| crystal | functional | remark | calculated slab band gap [eV] |
|---|---|---|---|
| amorphous SiO2/largely crystalline HfO2 with an oxide layer whose cations are 50% Dy and 50% Lu | r²SCAN with HSE06's opening | a learned potential made the glass; 4f levels left out | 4.971 |
| amorphous SiO2/largely crystalline HfO2 with an oxide layer whose cations are 75% Tb and 25% Y | r²SCAN with HSE06's opening | a learned potential made the glass; 4f levels left out | 5.029 |